According to r2SCAN, Li2MnGeO4 (Pc) has a magnetic moment of 0.00 μB per atom.
At the HSEsol level, Be2PdS3 (P-4m2) shows a magnetic moment of 0.00 μB per atom.
According to optB86b-vdW, GaAlPS (P-3m1) has a magnetic moment of 0.00 μB per atom.
At the r2SCAN+rVV10 level, niobium oxide trichloride (P-42_1m) shows a magnetic moment of 0.00 μB per atom.
At the r2SCAN+U level, RbVMoCl6 (P3m1) shows a magnetic moment of 0.00 μB per atom.
At the r2SCAN+rVV10 level, RbCrTe2 (P-3m1) (remark: the magnetic order is undecided) shows a magnetic moment of 0.00 μB per atom.
According to r2SCAN+rVV10, CsRbBe2V2O8 (P-3m1) has a magnetic moment of 0.00 μB per atom.
At the r2SCAN level, Ta2VSn (P42/mmc) shows a magnetic moment of 0.00 μB per atom.
At the vdW-DF3-opt2 level, BiGaO3 (Cm) shows a magnetic moment of 0.00 μB per atom.
According to r2SCAN, Cs2BiF5 (Cmcm) has a magnetic moment of 0.00 μB per atom.
According to HSE06, tripotassium hexafluoroaluminate (I4/m) has a magnetic moment of 0.00 μB per atom.
According to r2SCAN+rVV10, K2Cu4S3 (P6_3/mcm) has a magnetic moment of 0.00 μB per atom.
According to r2SCAN, MgIn2Se4 (Fd-3m) has a magnetic moment of 0.00 μB per atom.
At the r2SCAN+rVV10 level, RbTaO2Cl2 (P4/mmm) shows a magnetic moment of 0.00 μB per atom.
At the HSE06 level, In2GeSiO6 (P-31c) shows a magnetic moment of 0.00 μB per atom.
According to vdW-DF3-opt2, AgCd2NbF6 (R-3) has a magnetic moment of 0.00 μB per atom.
According to r2SCAN, Hf2BeSi (P2_1/m) has a magnetic moment of 0.00 μB per atom.
According to r2SCAN+U+rVV10, Rb4Mn3Br12 (R-3m) (remark: the magnetic order is undecided) has a magnetic moment of 0.68 μB per atom.
According to LDA, the (11-20) surface plane of CoFe (R-3m) (8.9 Å film) has a magnetic moment of 2.10 μB per atom.
At the r2SCAN level, Na4AgSn4 (I41/a) shows a magnetic moment of 0.00 μB per atom.
At the HSE06 level, KLiTe (P4/nmm) shows a magnetic moment of 0.00 μB per atom.
According to r2SCAN, Pu2C3-type Lu2C3 (I-43d) has a magnetic moment of 0.00 μB per atom.
According to r2SCAN, ScMgB (P-3m1) has a magnetic moment of 0.00 μB per atom.
At the PBE level, LiCrBO4 (I-4) shows a magnetic moment of 0.00 μB per atom.
According to r2SCAN+rVV10, lanthanum hydroxide oxide (P6_3mc) has a magnetic moment of 0.00 μB per atom.
According to r2SCAN, Li3B2Cl9 (P2_1) has a magnetic moment of 0.00 μB per atom.
At the HSEsol level, Cs2AlH3 (P-3m1) shows a magnetic moment of 0.00 μB per atom.
According to r2SCAN, Sc2Th2Sn2O3 (I4/mmm) has a magnetic moment of 0.00 μB per atom.
According to r2SCAN, LuWB4 (Cmmm) has a magnetic moment of 0.00 μB per atom.
At the r2SCAN level, TiNbSi (Pnma) shows a magnetic moment of 0.00 μB per atom.
At the r2SCAN level, KUF4 (P-6) shows a magnetic moment of 0.50 μB per atom.
At the r2SCAN level, LaOs2P2 (I4/mmm) shows a magnetic moment of 0.00 μB per atom.